DFT results

Formula & Symmetry & Functional & Mean atomic volume [Å³ per atom] \\
\hline
Ni$_{2}$PtSi$_{6}$ & C2/c, #15 & r2SCAN & 14.0 \\
Ba$_{5}$SnBi$_{2}$ & Pnma, #62 & r²SCAN+rVV10 & 43.8 \\